crystal  space group  system  functional  remark  result
ZrSnSi4CGe5  R3  -  DFT-PBEsol  -  reflectance (589 nm) 56.89 %; refractive index at 589 nm 3.685; extinction coefficient at 589 nm 3.499; refractive index at 193 nm 0.867; extinction coefficient at 193 nm 2.453
pyrite-type MgSe2  -  -  phonons at Γ and the response to a field (r2SCAN)  -  total (electronic + ionic) dielectric constant passed to AMSET 10.1; ħω_po 36 meV
CaNi2In2  I4/mmm  -  DFT-PBEsol  -  density of states N(E) averaged over approximately EF ± 0.4 eV 0.631 states/eV per atom
Ti2C (110) (Fd-3m) deposited on CaO (100) (Fm-3m)  -  -  r2SCAN+rVV10 with HSE06 band edges  this method failed a lab check: a barrier's change between two metals on one substrate  Schottky barrier height for electrons 1.47 eV; Schottky barrier height for holes 3.84 eV
CsVO2(SO4)  Pbcm  -  DFT-r2SCAN  -  r2SCAN Eg w/o SOC 2.11 eV
BaPt6B3  P1  -  DFT-r2SCAN  -  ρλ along the worst axis 38.8 ×10⁻¹⁶ Ω m²
ErVO4  I41/amd  -  DFT-HSE06  4f levels left out  computed bandgap energy 4.48 eV
Li7TaO6  R3  shear strain of +2.25% between the [0001] and [11-20] directions  DFT-PBEsol  -  median of the energy distribution of optical transitions 8.465 eV; elastic strain energy 1.105 meV/atom; shearing stress (τ) 1.747 GPa
HfPtGa  P-62c  -  DFT-r2SCAN  -  hafnium electric field gradient (Vzz) -12.5 ×10²¹ V/m²; Hf quadrupolar coupling magnitude 1018 MHz; highest Hf NQR frequency 202 MHz; gallium electric field gradient (Vzz) 3.57 ×10²¹ V/m²; asymmetry parameter η of the Ga EFG tensor 0.77
Bi  Pnma  at p = 4 GPa  DFT-PBEsol  -  ⟨vF⟩ 6.722 10⁵ m/s
Pd2VTe6  Pnnm  -  r2SCAN+rVV10  -  g(EF) 0.41 per eV per atom
Ti3Nb3Ge4  C2  tin substitutional on germanium (SnGe) (site 2 of 3), 1 in every 12 substituted  DFT-PBEsol  -  density of states N(E) averaged over approximately EF ± 0.4 eV 0.465 states/eV per atom
Sr4O(SeO3)Se2  Pm  -  r2SCAN shifted to the HSE06 gap  -  direct absorption edge (α = 1 μm⁻¹) 3.72 eV; computed absorption onset relative to the band gap 0.37 eV; direct absorption edge (α = 10 μm⁻¹) 4.07 eV; α_dir(589 nm) 0.00 per μm; theoretical maximum power conversion efficiency of a 0.5 μm thick solar cell from direct absorption 0.8 %
In2Al5As7  R3m  -  DFT-r2SCAN  -  minimum optical phonon frequency ω_min at the Γ point (imaginary modes negative) 32.14 cm^-1; orientation-averaged phonon thermal conductivity at 300 K 23.35 W/m·K; κL perpendicular to c at 300 K 29.09 W/m·K; κph ∥ c at 300 K 11.89 W/m·K; direction-averaged lattice contribution to the thermal conductivity at 300 K with every element isotopically pure 23.38 W/m·K
trigonal Cs3Bi2Cl9  -  -  MS-PBEl  -  mean atomic volume 38.8 Å^3/atom
NiCO4  P21  -  r2SCAN+U  -  E_hull 106 meV/atom; density 3.56 g/cm3